Computed values

With DFT (r2SCAN), we obtain for P2Rh2Sr (space group I4/mmm) a cell volume per atom of 18.5 Å^3/atom.